According to PET-OMat-S (machine-learned potential), HfTiPt$_{2}$W$_{2}$ in Imm2 has a lowest ω$_{opt}$(Γ) (< 0 if imaginary) of 15.11 cm⁻¹. According to HSE06, AgNi$_{4}$Sn in F$\bar{4}$3m (in the unit cell of AgCu$_{4}$Sn) has a lowest ω$_{opt}$(Γ) (< 0 if imaginary) of 73.21 cm⁻¹. According to HSE06+D3(BJ), ReMoS$_{3}$Te in P3m1 (pressure: 6 GPa) has a lowest ω$_{opt}$(Γ) (< 0 if imaginary) of 47.50 cm⁻¹. At the HSE06 level, HfPdAgAl in F$\bar{4}$3m shows a lowest ω$_{opt}$(Γ) (< 0 if imaginary) of 97.97 cm⁻¹. According to r2SCAN, Zn$_{4}$SSe$_{3}$ in P3m1 (pressure: 1.5 GPa) has a lowest ω$_{opt}$(Γ) (< 0 if imaginary) of 44.03 cm⁻¹. According to PBEsol, InAl$_{6}$N$_{7}$ in R3m ([0001] axis strained uniaxially by +1%) has a lowest ω$_{opt}$(Γ) (< 0 if imaginary) of 66.27 cm⁻¹. According to LDA, GeSb$_{2}$Se$_{4}$ in R$\bar{3}$m has a lowest ω$_{opt}$(Γ) (< 0 if imaginary) of 44.18 cm⁻¹. At the LDA level, La$_{3}$YO in Pm$\bar{3}$m (pressure: 0.5 GPa) shows a lowest ω$_{opt}$(Γ) (< 0 if imaginary) of 91.79 cm⁻¹.